Computed values

When TaTiSi₂As₂ (space group P4mm) is calculated with PET-OMAD-S (machine-learned potential), the unit-cell volume is 93.52 Å³ and the number of atoms in the cell is 6.
When BaInSe₂ (space group P2₁/c) is calculated with r²SCAN+rVV10, the volume of the conventional unit cell is 536.8 Å³ and the number of atoms in the cell is 16.
We ran r2SCAN on SrRu₂Te₅ (space group P2₁/c) and found that its volume of the conventional unit cell is 1736 Å³ and its number of formula units Z is 8.
We ran PET-MAD-S 1.6 (machine-learned potential) on MgCdZn2Te4 (space group I-4) and found that its volume of the conventional unit cell (16 atoms) is 500.8 Å³ and its volume per atom is 31.30 Å³.
We ran PBE+D3 on BaSrOI₂ (space group Ima2) and found that its cell volume V is 662.3 Å³ and its number of atoms in the cell is 20.
We ran PBEsol on USeAs (space group P4/nmm) and found that its cell volume (Z = 2) is 125.4 Å³ and its volume per atom is 20.90 Å³.
We ran r2SCAN on lanthanum nickel carbide (space group Cc) and found that its conventional cell volume is 220.2 Å³ and its number of atoms in the cell is 16.
When PdSn (space group R3̄m) is calculated with PET-OMat-S (machine-learned potential), the conventional cell volume (hexagonal axes) is 117.5 Å³, the number of formula units Z is 3 and the volume per atom is 19.59 Å³.
When Ca₂ZrTiN₄ (space group P4mm) is calculated with HSE06, the unit cell volume is 117.0 Å³, the number of formula units Z is 1 and the volume per atom is 14.62 Å³.
We ran PBEsol on Rb₃RhH₆ (space group Fm3̄m) and found that its unit cell volume is 640.8 Å³ and its number of atoms in the cell is 40.
When Hf₂TiNiRh₂Al₃ (space group Amm2) is calculated with r2SCAN, the unit-cell volume (18 atoms) is 284.2 Å³.
When TaNbS₃Se (space group P3m1) is calculated with PBE+D3(BJ), the unit cell volume is 116.4 Å³ and the number of formula units Z is 1.
When AuGaSe₂ (space group P4₂/m) is calculated with r2SCAN, the unit cell volume is 246.3 Å³ and the number of atoms in the cell is 8.
When Hf₃InN₄ (space group Pm3̄m) is calculated with PET-OMAD-S (machine-learned potential), the cell volume V is 94.11 Å³ and the number of formula units Z is 1.
We ran PBEsol on Sn₂Ge₂Te₃Se (space group Cm) and found that its volume of the unit cell (16 atoms) is 439.4 Å³.
When paraguanajuatite (bismuth(III) selenide) is calculated with r²SCAN+D4, the unit-cell volume (hexagonal axes, 15 atoms) is 440.4 Å³ and the volume per atom is 29.36 Å³.
We ran MACE-MPA-0 (machine-learned potential) on In₄GaTe₅ (space group C2/m) and found that its unit-cell volume is 600.6 Å³ and its number of formula units Z is 2.
We ran r2SCAN on CsHgGaF6 (space group P312) and found that its unit cell volume (Z = 1) is 178.9 Å³.
We ran r2SCAN on Mg₂CdHg₂Te₅ (space group C222) and found that its cell volume (40 atoms) is 1390 Å³.
When Nb₂Rh₃Pd₃ (space group Pmmm) is calculated with r2SCAN, the conventional cell volume is 118.8 Å³ and the number of atoms in the cell is 8.
When Al₅AsSb₄ (space group R3m) is calculated with r²SCAN+D3(BJ), the unit cell volume (hexagonal axes) is 831.4 Å³ and the number of formula units Z is 3.
When Ir₈Ga (space group I4/mmm) is calculated with PBEsol, the unit cell volume (Z = 2) is 254.5 Å³.
We ran PET-OMat-S (machine-learned potential) on Pt4SiGe (space group P-6m2) and found that its unit cell volume is 93.57 Å³ and its number of formula units Z is 1.
When ZrRu₃ (space group Pm3̄m) is calculated with r2SCAN, the unit cell volume (Z = 1) is 60.92 Å³.